Simulation summary

At the r2SCAN meta-GGA level, RhMn2Ti (#139) shows an E_f of -0.4 eV/atom.
At the r2SCAN meta-GGA level, Ir3Rh5 (#123) shows an E_f of 0.0 eV/atom.
According to DFT-LDA, InCo2PdSb (#156) has an E_f of -0.1 eV/atom.
According to r2SCAN meta-GGA, AlRh4Nb (#216) has an E_f of -0.3 eV/atom.
According to DFT (PBEsol), MgTi6In (Fm-3m) has an E_f of 0.0 eV/atom.
According to r2SCAN+rVV10, TiTlCsSe3 (#12) has an E_f of -1.2 eV/atom.
According to r2SCAN meta-GGA, CrWSi4 (#12) has an E_f of -0.3 eV/atom.
According to r2SCAN meta-GGA, V3Pd4 (P6/mmm) has an E_f of -0.2 eV/atom.